Task: estimate the r2SCAN result for orthorhombic CaMg2Pd [#63].
Answer: DOS at EF 0.54 per eV per atom

Task: estimate the r²SCAN+rVV10 shifted to the HSE06 gap result for Cs5AsP4Se12 [P42/m].
Answer: theoretical absorption onset energy minus bandgap 0.35 eV, direct absorption edge (α = 10 μm⁻¹) 3.06 eV, direct optical absorption coefficient α at λ = 589 nm 0.00 per μm and η_max of an ideal 0.5 μm thick solar cell (direct transitions only) 8.1 %

Q: What does r²SCAN+rVV10 give for the 119Sn Mössbauer parameters of tetragonal SnBi [#119]?
A: The Sn IS vs. CaSnO3 or SnO2 is 2.75 mm/s and the Mössbauer quadrupole splitting of tin is -0.01 mm/s.

Task: estimate the r2SCAN result for monoclinic Y2Ir2Ga [#15].
Answer: N_4d(EF) of Y in states/(eV·Y atom) 0.59, N_5d(EF) of Ir in states/(eV·Ir atom) 0.54, N_4s(EF) of Ga in states/(eV·Ga atom) 0.059 and N_4p(EF) of Ga in states/(eV·Ga atom) 0.49

Q: What does r2SCAN give for tetragonal MgCu6Ge2 [#123]?
A: The unscreened Drude ħω_p is 6.62 eV, the smallest principal value of unscreened ħω_p is 6.08 eV, the position of the lowest plasmon resonance is 15.04 eV, the plasmonic quality factor −ε1/ε2 at 633 nm is 0.54, the total solar absorptance of an opaque surface is 31 % and the light transmittance τv of a 10 nm layer is 28 %.

Q: What does r2SCAN give for hexagonal nickel carbodiimide (NiCN2) [#194]?
A: The shear modulus is 48.3 GPa, the tensile modulus is 130 GPa, the ν is 0.34, the ρ is 4.18 g/cm³, the bulk modulus under hydrostatic loading is 122 GPa and the universal anisotropy factor AU is 2.8.

Q: What does r2SCAN give for Ni2AuIn2 [P4/mbm]?
A: The K0 is 123 GPa.

Q: What does r2SCAN give for orthorhombic Nb12PtIn3 [#47]?
A: The unscreened Drude ħω_p is 2.69 eV, the smallest principal value of unscreened ħω_p is 2.10 eV, the position of the lowest plasmon resonance is 18.90 eV, the plasmonic quality factor −ε1/ε2 at 633 nm is 0.19, the total solar absorptance of an opaque surface is 35 % and the light transmittance τv of a 10 nm layer is 16 %.

Task: estimate the r2SCAN result for ZrTi3Rh2 [P4mm].
Answer: unscreened Drude ħω_p 3.55 eV, smallest principal value of unscreened ħω_p 2.61 eV, position of the lowest plasmon resonance 9.73 eV, total solar absorptance of an opaque surface 39 %, light transmittance τv of a 10 nm layer 14 % and hyperbolic bandwidth 0.00 eV

Q: What does r2SCAN give for tetragonal Mg5AgIn8 [#82]?
A: The DOS at EF is 0.34 per eV per atom.

Q: What does r2SCAN give for the (102) surface of tetragonal MgBeO2 [#122]?
A: The surface energy γ is 1.40 J m-2.

Task: estimate the r2SCAN result for Mg2CuSn [P4/mmm].
Answer: direction-averaged ωp 8.741 eV, Drude ħω_p (ab-plane component) 8.966 eV, Drude plasma frequency for light polarized along c 8.271 eV, bulk resistivity × MFP, directional mean 8.815 10⁻¹⁶ Ω m², basal-plane ρλ 8.528 10⁻¹⁶ Ω m² and out-of-plane (c-axis) ρλ product 9.453 10⁻¹⁶ Ω m²

Q: What does rev-vdW-DF2 give for cubic palladium diselenide?
A: The energy relative to competing phases is 35 meV atom⁻¹ and the total DOS at the Fermi energy is 0.58 per eV per atom.

Q: What does PBEsol give for cubic MgZn3S4 [#215] (-4.5% biaxial strain in the (001) plane)?
A: The average volume per atom is 19.2 Å^3/atom.

Task: estimate the r²SCAN with HSE06 band edges result for an In_Ag center in hexagonal AgAuIn2O4 [#187] (in equilibrium with the phases into which the crystal would decompose) (remark: further charges may be stable).
Answer: defect formation energy E^f for a mid-gap Fermi level 3.41 eV

Q: What does r²SCAN with HSE06 band edges give for a Sr_Ag center in trigonal AgScS2 [#164] (remark: further charges may be stable)?
A: The (1+/0) charge transition level above the VBM is 1.92 eV and the (1+/0) charge transition level below the CBM is 0.01 eV.

Task: estimate the r2SCAN result for the (331) surface of orthorhombic Ca2Ga3 [#43] (remark: on the second side of (331), next to Ca and Ga).
Answer: final-state energy for H2 dissociation onto adjacent sites (r2SCAN) -1.21 eV

Task: estimate the r²SCAN+rVV10 result for triclinic C17H22N2O2 [#1].
Answer: C44 5.0 GPa, C55 9.7 GPa, C66 9.2 GPa, C14 -1.7 GPa, C15 -0.9 GPa and C16 -1.5 GPa

Task: estimate the r2SCAN result for tetragonal Ir2HfIn [#139].
Answer: unscreened Drude ħω_p 5.40 eV, smallest principal value of unscreened ħω_p 2.39 eV, position of the lowest plasmon resonance 2.23 eV, extent of the optically clear region above the plasmon energy 0.00 eV, total solar absorptance of an opaque surface 44 % and light transmittance τv of a 10 nm layer 21 %

Q: What does r²SCAN+rVV10 give for rhombohedral RbTlGa2Br8 [#148]?
A: The energy above the convex hull is 13 meV atom⁻¹, the cohesive energy of the solid is 2.93 eV atom⁻¹, the ρ is 4.34 g/cm³ and the formation energy with SOC is -1.153 eV atom⁻¹.

Task: estimate the r²SCAN+rVV10 result for monoclinic Ba2P3 [#14].
Answer: occupation n_5p per Ba atom 6.0, Ba 5p-band center vs. VBM (occupied states) -13.27 eV, occupation n_3p per P atom 4.1 and P 3p-band center vs. VBM (occupied states) -2.50 eV

Q: What does rVV10 give for V3TeSe5 [Cm]?
A: The N(E) within ~0.2 eV of EF is 0.564 states/eV per atom.

Q: What does r2SCAN give for As6O13 [P21/m]?
A: The energy above the convex hull is 166 meV atom⁻¹, the cohesive energy of the solid is 3.91 eV atom⁻¹ and the ρ is 5.06 g/cm³.

Task: estimate the HSE06 result for O vacancy in NaCa2Si3O8(OH) [P-1] (site 2i at 0.04 0.99 0.19) (remark: further charges may be stable).
Answer: (2+/0) charge transition level above the VBM 2.71 eV and (2+/0) charge transition level below the CBM 4.05 eV

Q: What does r2SCAN give for CuSbO3F [P-1] (at 600 K)?
A: The cubic anharmonic force as a percentage of the harmonic force at classical thermal displacements is 22, the percentage of the inverse lifetime of heat-carrying phonons due to four-phonon collisions is 15 and the Wigner coherence term as a percentage of total κL is 13.

Q: What does r²SCAN+rVV10 give for triclinic C9H12Cl2N4 [#2]?
A: The theoretical min. direct gap is 3.61 eV.

Task: estimate the r2SCAN result for triclinic Gd2Mo4O15 [#2].
Answer: first-neighbor distance r(Mo–O) 1.72 Å and first-neighbor distance r(Gd–O) 2.29 Å

Q: What does r²SCAN+U give for RbMnCl3 [Pm-3m]?
A: The AFM ordering temperature (TN) is 91 K, the T_MFA is 132 K, the Curie-Weiss temperature θCW is -165 K, the magnon bandwidth is 14 meV and the highest magnon speed is 6.0 km/s.
As measured, it has a Néel temperature of 112.5 K (cubic, high-pressure phase) and a Curie-Weiss temperature of -263 K (cubic, high-pressure phase).

Q: What does r²SCAN+rVV10 and r²SCAN give for hexagonal zirconium diselenide (ZrSe2) [#186]?
A: The highest thickness-shear piezoelectric coupling K² is 0.1 %, the maximum effective transverse piezoelectric coefficient e31,f is 0.10 C/m² and the highest piezoelectric harvester figure of merit is 0.05 GPa.

Q: What does r2SCAN give for rhombohedral Li3SrVN3 [#148]?
A: The formation energy per atom is -1.02 eV atom⁻¹.

Q: What does r2SCAN give for hexagonal Sc3Ru3Ga2B [#189]?
A: The Vzz(B) is 0.02 ×10²¹ V/m².

Q: What does HSE06 give for monoclinic CaSbO3 [#14]?
A: The theoretical min. direct gap is 3.08 eV and the theoretical band-gap energy (incl. SOC) is 2.40 eV.